Calculated properties

| Crystal | Symmetry | Method | Result |
|---|---|---|---|
| intermetallic Na2HgSn | Cmcm, #63 | r²SCAN+rVV10 | volume of the conventional unit cell (16 atoms) 442.9 Å³; volume per atom 27.68 Å³ |
| ScZrRuAg | P4mm | DFT (r2SCAN) | conventional cell volume (4 atoms) 74.16 Å³ |